Calculated properties

1. trigonal As2CaMg2 in No. 164: HSE06 with spin-orbit coupling where it matters, averaged at 300 K, over all directions avg. mh* at the HSE06 level 0.41 m_0